Computed values

HfSn₃S₅Se₃ (space group R3m) / MACE-MPA-0 (machine-learned potential) / volume of the conventional unit cell (hexagonal axes) 910.4 Å³ / number of formula units Z 3
RbBiTi₂O₆ (space group R3m) / r²SCAN+rVV10 / cell volume V (hexagonal axes) 379.8 Å³ / number of formula units Z 3